First-principles data

Task: estimate the DFT-r2SCAN result for SrAg4Sb2 (R-3m) (+1% uniaxial strain along [11-20]).
Answer: density of states within about 0.2 eV of the Fermi energy 0.123 states/eV per atom, E_strain 0.197 meV per atom and uniaxial normal stress (compression negative) 0.356 GPa

Task: estimate the DFT (LDA) result for Au3 Mg1 (I4/mmm).
Answer: density of states within about 0.2 eV of the Fermi energy 0.297 states/eV per atom and average Fermi velocity 11.04 10⁵ m/s

Task: estimate the DFT-PBEsol result for CrC (I41/amd) (on the lattice of CrB) (remark: doubtful: a control may not isolate what it is meant to, or may not be quite as described).
Answer: density of states within about 0.2 eV of the Fermi energy 0.975 states/eV per atom, spin polarization near the Fermi level 5.11 % and largest local spin magnetic moment μ_spin 0.222 Bohr magnetons